1. LiThBiS (P4/nmm, No. 129): r2SCAN shifted to the HSE06 gap calculated excess of the optical onset over the energy gap 0.53 eV, E_onset (direct absorption, α = 10/μm) 1.64 eV, linear absorption coefficient (direct transitions, 589 nm) 30 per μm, ideal PCE at 0.5 μm absorber thickness (direct transitions only) 12.6 %
2. Ag3CuS2 (I41/a): r2SCAN shifted to the HSE06 gap calculated excess of the optical onset over the energy gap 0.18 eV, E_onset (direct absorption, α = 10/μm) 2.63 eV, linear absorption coefficient (direct transitions, 589 nm) 0.74 per μm, ideal PCE at 0.5 μm absorber thickness (direct transitions only) 18.2 %
3. Sr3InAs3 (Pnma): r2SCAN+rVV10 shifted to the HSE06 gap calculated excess of the optical onset over the energy gap 0.08 eV, E_onset (direct absorption, α = 10/μm) 2.40 eV, linear absorption coefficient (direct transitions, 589 nm) 6.6 per μm, ideal PCE at 0.5 μm absorber thickness (direct transitions only) 30.1 %
4. SrEu₂V₂O₈ (R-3m, No. 166): r2SCAN shifted to the HSE06 gap calculated excess of the optical onset over the energy gap 0.06 eV, E_onset (direct absorption, α = 10/μm) 1.83 eV, linear absorption coefficient (direct transitions, 589 nm) 42 per μm, ideal PCE at 0.5 μm absorber thickness (direct transitions only) 24.2 %
5. Na₂ZnPo₂ (Ibam, No. 72): r2SCAN shifted to the HSE06 gap+SOC calculated excess of the optical onset over the energy gap 0.19 eV, E_onset (direct absorption, α = 10/μm) 1.88 eV, linear absorption coefficient (direct transitions, 589 nm) 13 per μm, ideal PCE at 0.5 μm absorber thickness (direct transitions only) 24.9 %
6. C₃Se₂Cl₄ (P2₁/m, No. 11): r2SCAN+rVV10 shifted to the HSE06 gap calculated excess of the optical onset over the energy gap 0.12 eV, E_onset (direct absorption, α = 10/μm) 2.81 eV, linear absorption coefficient (direct transitions, 589 nm) 0.00 per μm, ideal PCE at 0.5 μm absorber thickness (direct transitions only) 9.3 %
7. Cs₂Rb₂ZnP₂ (R-3m, No. 166): r2SCAN+rVV10 shifted to the HSE06 gap calculated excess of the optical onset over the energy gap 0.74 eV, E_onset (direct absorption, α = 10/μm) 2.51 eV, linear absorption coefficient (direct transitions, 589 nm) 0.24 per μm, ideal PCE at 0.5 μm absorber thickness (direct transitions only) 11.9 %
8. Er₅Mo₂O₁₂ (C2, No. 5): r2SCAN+U shifted to the HSE06 gap (remark: 4f levels left out) calculated excess of the optical onset over the energy gap 0.22 eV, E_onset (direct absorption, α = 10/μm) 3.61 eV, linear absorption coefficient (direct transitions, 589 nm) 3.0 per μm, ideal PCE at 0.5 μm absorber thickness (direct transitions only) 12.0 %
9. C₂₆H₂₂Cl₂IrN₆ (P-1, No. 2): r2SCAN+rVV10 shifted to the HSE06 gap calculated excess of the optical onset over the energy gap 0.34 eV, E_onset (direct absorption, α = 10/μm) 1.25 eV, linear absorption coefficient (direct transitions, 589 nm) 1.4 per μm, ideal PCE at 0.5 μm absorber thickness (direct transitions only) 14.2 %
10. Cu₄FeGe₂S₇ (C2, No. 5): r2SCAN shifted to the HSE06 gap calculated excess of the optical onset over the energy gap 0.07 eV, E_onset (direct absorption, α = 10/μm) 2.09 eV, linear absorption coefficient (direct transitions, 589 nm) 12 per μm, ideal PCE at 0.5 μm absorber thickness (direct transitions only) 24.1 %
11. CaBi₁₅Ti₁₂O₄₈ (P1, No. 1): r2SCAN shifted to the HSE06 gap calculated excess of the optical onset over the energy gap 0.14 eV, E_onset (direct absorption, α = 10/μm) 4.13 eV, linear absorption coefficient (direct transitions, 589 nm) 3.6 per μm, ideal PCE at 0.5 μm absorber thickness (direct transitions only) 20.9 %
12. BaIn₂As₂ (P2/m, No. 10): r2SCAN+rVV10 shifted to the HSE06 gap calculated excess of the optical onset over the energy gap 0.35 eV, E_onset (direct absorption, α = 10/μm) 1.99 eV, linear absorption coefficient (direct transitions, 589 nm) 14 per μm, ideal PCE at 0.5 μm absorber thickness (direct transitions only) 18.6 %
13. Sr₂ZnBiAs (Cmc2₁, No. 36): r2SCAN shifted to the HSE06 gap+SOC calculated excess of the optical onset over the energy gap 0.81 eV, E_onset (direct absorption, α = 10/μm) 1.78 eV, linear absorption coefficient (direct transitions, 589 nm) 18 per μm, ideal PCE at 0.5 μm absorber thickness (direct transitions only) 5.6 %
14. KNa₃U₂Se₆ (C2/m, No. 12): r2SCAN+rVV10 shifted to the HSE06 gap calculated excess of the optical onset over the energy gap 0.03 eV, E_onset (direct absorption, α = 10/μm) 2.91 eV, linear absorption coefficient (direct transitions, 589 nm) 0.00 per μm, ideal PCE at 0.5 μm absorber thickness (direct transitions only) 11.0 %
15. tetragonal magnesium cobalt hydride: r2SCAN shifted to the HSE06 gap calculated excess of the optical onset over the energy gap 1.27 eV, E_onset (direct absorption, α = 10/μm) 2.67 eV, linear absorption coefficient (direct transitions, 589 nm) 0.00 per μm, ideal PCE at 0.5 μm absorber thickness (direct transitions only) 4.6 %
16. RbDyMgTe₃ (Cmcm, No. 63): r2SCAN+rVV10 shifted to the HSE06 gap (remark: 4f levels left out) calculated excess of the optical onset over the energy gap 0.16 eV, E_onset (direct absorption, α = 10/μm) 2.99 eV, linear absorption coefficient (direct transitions, 589 nm) 0.00 per μm, ideal PCE at 0.5 μm absorber thickness (direct transitions only) 11.8 %
17. AgBiBr4 (P2/m): r2SCAN shifted to the HSE06 gap+SOC calculated excess of the optical onset over the energy gap 0.07 eV, E_onset (direct absorption, α = 10/μm) 3.02 eV, linear absorption coefficient (direct transitions, 589 nm) 1.7 per μm, ideal PCE at 0.5 μm absorber thickness (direct transitions only) 21.8 %
18. MnF₃ (manganese(III) fluoride) (Pbam, No. 55): r2SCAN+U shifted to the HSE06 gap calculated excess of the optical onset over the energy gap 1.57 eV, E_onset (direct absorption, α = 10/μm) 3.35 eV, linear absorption coefficient (direct transitions, 589 nm) 0.00 per μm, ideal PCE at 0.5 μm absorber thickness (direct transitions only) 1.0 %
19. TiSn₂V₃(PO₄)₆ (P1, No. 1): r2SCAN+U shifted to the HSE06 gap calculated excess of the optical onset over the energy gap 0.02 eV, E_onset (direct absorption, α = 10/μm) 1.92 eV, linear absorption coefficient (direct transitions, 589 nm) 17 per μm, ideal PCE at 0.5 μm absorber thickness (direct transitions only) 14.1 %
20. LaCuNb₂O₇Cl (P4/mmm, No. 123): r2SCAN shifted to the HSE06 gap calculated excess of the optical onset over the energy gap 0.07 eV, E_onset (direct absorption, α = 10/μm) 2.83 eV, linear absorption coefficient (direct transitions, 589 nm) 0.00 per μm, ideal PCE at 0.5 μm absorber thickness (direct transitions only) 10.3 %
21. CsTl₂MoCl₈ (P2/m, No. 10): r2SCAN+U+rVV10 shifted to the HSE06 gap calculated excess of the optical onset over the energy gap 0.01 eV, E_onset (direct absorption, α = 10/μm) 0.73 eV, linear absorption coefficient (direct transitions, 589 nm) 13 per μm, ideal PCE at 0.5 μm absorber thickness (direct transitions only) 13.6 %
22. RaP₃ (C2/m, No. 12): r2SCAN+rVV10 shifted to the HSE06 gap calculated excess of the optical onset over the energy gap 0.62 eV, E_onset (direct absorption, α = 10/μm) 2.26 eV, linear absorption coefficient (direct transitions, 589 nm) 5.7 per μm, ideal PCE at 0.5 μm absorber thickness (direct transitions only) 20.9 %
23. C₁₂H₁₀O₂S₂ (P2₁/c, No. 14): r2SCAN+rVV10 shifted to the HSE06 gap calculated excess of the optical onset over the energy gap 0.20 eV, E_onset (direct absorption, α = 10/μm) 3.22 eV, linear absorption coefficient (direct transitions, 589 nm) 0.00 per μm, ideal PCE at 0.5 μm absorber thickness (direct transitions only) 5.9 %
24. Rb6O2BrCl (Cmmm): r2SCAN+rVV10 shifted to the HSE06 gap calculated excess of the optical onset over the energy gap 0.08 eV, E_onset (direct absorption, α = 10/μm) 4.74 eV, linear absorption coefficient (direct transitions, 589 nm) 2.0 per μm, ideal PCE at 0.5 μm absorber thickness (direct transitions only) 21.3 %